Simulation summary

orthorhombic BiNiSe (Pmn21, orthorhombic) was studied in r2SCAN meta-GGA, where its states at the Fermi level equals 0.48 per eV per atom. hexagonal CaYS2 (P63/mmc, hexagonal) was studied in r2SCAN meta-GGA, where its states at the Fermi level equals 0.34 per eV per atom.